Calculated properties

According to r²SCAN+D3(BJ), B$_2$NP (Cm) (uniaxially strained by +0.75% along [010]) has a maximum distance from N to its first-shell neighbors of 1.547 Å and a mean transverse normal strain of -0.103 %.
According to DFT-PBEsol, Th$_2$Ge (I4/mcm) has a min. optical phonon freq. at Γ (imag. as negative) of 53.03 1/cm.
According to DFT-PBEsol, KYSe2 (R-3m) has a min. optical phonon freq. at Γ (imag. as negative) of 101.2 1/cm, an average κ$_L$ at 300 K of 4.422 W/m·K, a κ$_L$ perpendicular to c at 300 K of 5.473 W/m·K, a κ$_L$ along the c axis at 300 K of 2.321 W/m·K and an average lattice thermal conductivity of the isotopically pure crystal at 300 K of 4.536 W/m·K.
At the r²SCAN+U level, Ba$_3$FeOsO$_7$ (Amm2) shows a mean atomic volume of 17.5 Å³ per atom.
At the DFT-PBEsol level, muriate of potash (KCl) (P = 2 GPa) shows an orientationally averaged effective hole mass (harmonic average) of 1.402 m₀, a Hill shear modulus of 11.57 GPa, a VRH-averaged elastic modulus E of 30.54 GPa, an elastic stiffness constant C$_{11}$ of 67.67 GPa and an elastic stiffness constant C$_{12}$ of 8.44 GPa. Experimentally, KCl (Fm-3m) at ambient pressure has a shear modulus of 10 GPa, a Young's modulus of 24 GPa (single crystal, 298 K, forged), a C11 of 40.3 GPa (300 K) and a C12 of 6.6 GPa (single crystal, 300 K, adiabatic).
According to DFT-PBE, CePdIn (P-62m) has a maximum local magnetic moment of 0.60 μB, a μ$_{0M}$ of 0.03 T, an absolute spin polarisation at the Fermi level of 27 % and an energy change from FM to the most stable non-FM ordering of -4 meV per magnetic atom.
According to DFT-r2SCAN, Zr$_2$MoN$_3$ (Immm) has a DOS near E$_F$ (about ±0.2 eV) of 0.393 states/eV per atom.
According to LAK, ZrTiMoN$_3$ (P3m1) has a calculated bandgap energy of 0.00 eV.